Within BLYP, hcp Cu (P63/mmc) is found to have a unit cell volume (2 atoms) of 25.57 Å³ and a volume per atom of 12.79 Å³.

Ga12PdMg3 (#123) was studied in DFT (r2SCAN), where its unit cell volume (16 atoms) equals 277.1 Å³ and its volume per atom equals 17.32 Å³.